LiCrN2 [I-42d], double counting: following, bands: r2scan, kelvin: 600
functional: r2SCAN+DMFT at 600 K
magnetic ions' share of the states at the poorer edge of the gap by DMFT, taken as 0 if there is no gap or a wide band sets it: 0.00 %

CsNiBr3 [P63/mmc], (11-20) slab, 7.4 Å thick film
functional: SevenNet-l3i5+D3(BJ) (machine-learned potential)
surface energy: 0.2 J/m²

HgCl [I4/mmm]
functional: HSE06+D3
lattice constant c: 11.02 Å
density: 6.797 g/cm³
mean distance to the nearest neighbour: 2.425 Å
measured: a = 4.478, c = 10.91 Å (calomel, 299 K, X-ray diffraction), density = 7.15 g/cm³ (tetragonal, 293 K)

IrAsS [Pmn21]
functional: DFT (r2SCAN)
field gradient Vzz (As): 26.8 ×10²¹ V/m²
field gradient's asymmetry (As): 0.05
quadrupole coupling size (As): 201 MHz
highest NQR line (As): 101 MHz
field gradient Vzz (S): 6.27 ×10²¹ V/m²
field gradient's asymmetry (S): 0.76

MnFe3PdNi [Pm], substitutional Au on the Pd site (Au_Pd), 1 of 6 replaced
functional: HSE12s
density of states within about 0.4 eV of the Fermi level: 0.206 states/eV per atom
spin polarisation near the Fermi level: -11.54 %

SrPtAl2 [R-3m], (11-20) slab, 6.5 Å thick film
functional: DFT (r2SCAN)
remark: doubtful
density of states within about 0.2 eV of the Fermi level: 0.778 states/eV per atom

Na2Li2SnO4 [C2/m], [100] axis strained uniaxially by +3%
functional: hybrid DFT (HSE06)
computed band gap: 3.8 eV

WFeSi [F-43m], (110) slab, NM calculation
functional: DFT (r2SCAN)
work function: 4.7 eV

MgCrF7 [Imma]
functional: r2SCAN+U
formation energy: -2.8 eV per atom

Cr4NiGaS8 [F-43m], neutral Ni-on-Cr antisite defect (Ni_Cr), calculated in a cell of 28 atoms
functional: PBEsol+DMFT
largest lasting moment of a d shell in the paramagnet: 2.990 μB
largest instantaneous moment of a d shell: 3.242 μB

HfN(100)/1L-WSe2 contact
functional: r2SCAN+rVV10 with HSE06 band edges
remark: this method failed a lab check: a barrier's change between two contacts, against spectra
electron barrier: 0.494 eV
hole barrier: 1.26 eV

ThZn4Ga3 [P4/mmm]
functional: DFT (r2SCAN)
plasma frequency: 4.73 eV
rms Fermi velocity: 8.53 ×10⁵ m/s
resistivity times mean free path: 20.5 ×10⁻¹⁶ Ω m²
lowest plasma frequency: 3.28 eV
highest plasma frequency: 5.31 eV
resistivity times mean free path along best axis: 17.1 ×10⁻¹⁶ Ω m²

Ce2Ni2Sn [Immm]
functional: DFT (r2SCAN)
density: 8.12 g/cm³

KRbSrZn2Se4 [Cm]
functional: DFT (PBEsol)
volume: 28 Å³ per atom

CdSbP [C2], P-site vacancy (V_P), optimal growth conditions for forming the defect
functional: r2SCAN+rVV10 with HSE06 band edges
formation energy with Fermi level in mid gap: 1.04 eV

TeSe2 [R-3m], sheet, 2-layer slab
functional: HISS
surface electron affinity: 5.1 eV

BaCuSF [P4/nmm], substitutional Pm on the Cu site (Pm_Cu), optimal growth conditions for forming the defect
functional: r2SCAN with HSE06 band edges
remark: further charges may be stable
formation energy with Fermi level at valence band top (charge -4): 16.38 eV

IrNb3Te6 [P6322]
functional: DFT (r2SCAN)
mean interband ε2 from 800 to 2500 nm: 19

zircon-type LuVO4 [I41/amd], Zr on Lu's site
functional: r2SCAN with HSE06 band edges
remark: further charges may be stable
transition level above valence band (+1/0): 3.66 eV
transition level below conduction band (+1/0): 0.81 eV

K2MgH3F [Immm], at 6 GPa
functional: DFT (PBEsol)
lowest optical phonon at the zone centre (negative if imaginary): 126.4 cm⁻¹
mean electronic relative permittivity: 2.953
long-wavelength refractive index (mean over directions): 1.718

AlBN2 [Pmc21], at 2 GPa
functional: PET-OMat-S (machine-learned potential)
mean lattice thermal conductivity at 300 K: 58.50 W/(m K)
mean lattice thermal conductivity at 300 K with a single isotope of each element: 59.40 W/(m K)

BN [F-43m], sheared by +1.5% between the [110] and [001] axes
functional: hybrid DFT (HSE06)
computed band gap: 5.8 eV
measured: unstrained BN (zincblende, F-43m): band gap = 6.4 eV (300 K)

CsSnSeS2 [P-1]
functional: r2SCAN+rVV10
field gradient Vzz (Cs): 5.35 ×10²¹ V/m²
field gradient's asymmetry (Cs): 0.12
quadrupole coupling size (Cs): 0.444 MHz
highest NQR line (Cs): 0.095 MHz
field gradient Vzz (Sn): -6.89 ×10²¹ V/m²
field gradient's asymmetry (Sn): 0.50

Ca2YCu2Si2Se [R-3m]
functional: DFT (r2SCAN)
formation energy: -1.0 eV per atom